Compound & Symmetry & Theory & Result \\
\hline
Dy5S7 & C2/m & r2SCAN & resistivity times mean free path along worst axis 289 ×10⁻¹⁶ Ω m² \\
MoCrB & Pmma & r2SCAN & resistivity times mean free path along worst axis 23.8 ×10⁻¹⁶ Ω m²; spin polarisation of current 6 % \\